First-principles data

Within mBEEF, Rb6Au4BrCl in I4/mmm is found to have a conventional cell volume of 878.8 Å³ and a number of formula units Z of 2.

GaAlNAs in R3m was studied in PET-OMAD-S (machine-learned potential), where its conventional cell volume (hexagonal axes) equals 390.4 Å³ and its number of formula units Z equals 6.

Pt12Pd2Au in C2/m was studied in GGA-PBE, where its conventional cell volume (30 atoms) equals 470.7 Å³.

CaZnAs in C2/m was studied in HSE, where its conventional cell volume equals 276.7 Å³ and its number of atoms in the cell equals 12.